When In2Ga3N3Bi2 (R3m) is calculated with DFT-r2SCAN, the mass per unit volume is 7.787 g/cm^3, the average distance from each atom to its closest neighbor is 2.299 angstrom, the unit-cell edge length a is 3.297 angstrom, the cell length c is 61.06 angstrom and the N-site bond length averaged over the 4 nearest neighbours is 2.032 angstrom. We ran DFT-r2SCAN on AlZnAgMg (F-43m) (remark: elastically unstable) and found that its mass per unit volume is 5.65 g/cm^3. When Ti3GaC4 (Pm-3m) is calculated with DFT-PBEsol, the mass per unit volume is 5.40 g/cm^3, the energy relative to competing phases is 423 meV atom⁻¹ and the Fermi-level density of states is 0.27 per eV per atom. We ran r²SCAN+rVV10 on SnSe3 (Pnma) and found that its mass per unit volume is 5.20 g/cm^3, its energy relative to competing phases is 63 meV atom⁻¹, its cohesive energy (E_coh) is 3.16 eV/atom and its Fermi-level density of states is 0.09 per eV per atom. We ran DFT-r2SCAN on VCu2CaS4 (I-42m) (under 3 GPa pressure) and found that its mass per unit volume is 3.675 g/cm^3, its average distance from each atom to its closest neighbor is 2.290 angstrom and its V-site bond length averaged over the 4 nearest neighbours is 2.207 angstrom. When a-(Al2O3)0.561(GeO2)0.228(SiO2)0.146(B2O3)0.065 is calculated with r²SCAN+rVV10 (remark: a learned potential made the glass), the dens. is 3.26 g/cm^3. We ran DFT-r2SCAN on PdF2-type CoF2 and found that its mass per unit volume is 5.06 g/cm^3, its energy relative to competing phases is 29 meV atom⁻¹ and its cohesive energy (E_coh) is 4.38 eV/atom. Measurements on CoF2 (P42/mnm) find a density of 4.43 g/cm³ and a cohesive energy of 4.37 eV per atom (heats of formation). We ran DFT-r2SCAN on amorphous Ni34Zr25Ti24P17 alloy (at.%) (remark: a learned potential made the glass) and found that its mass density ρ_m is 6.460 g/cm^3 and its energy of formation is -0.635 eV/atom. We ran DFT-r2SCAN on amorphous Co77B23 alloy (at.%) (remark: a learned potential made the glass) and found that its dens. is 8.30 g/cm^3. We ran DFT-r2SCAN on Hg2Pd6B (Fm-3m) and found that its mass per unit volume is 12.70 g/cm^3, its energy relative to competing phases is -62 meV atom⁻¹, its cohesive energy (E_coh) is 3.82 eV/atom and its Fermi-level density of states is 0.27 per eV per atom. We ran r²SCAN+U on V4MnCoO12 (C2/m) and found that its mass per unit volume is 4.20 g/cm^3 and its energy relative to competing phases is 0 meV atom⁻¹. When Hf4Sr4O11 (Pmm2) is calculated with DFT-r2SCAN, the mass per unit volume is 7.522 g/cm^3, the average distance from each atom to its closest neighbor is 2.170 angstrom, the unit-cell edge length a is 5.799 angstrom, the b is 8.132 angstrom, the cell length c is 5.807 angstrom and the average distance between Hf and its 5 nearest neighbours is 2.074 angstrom.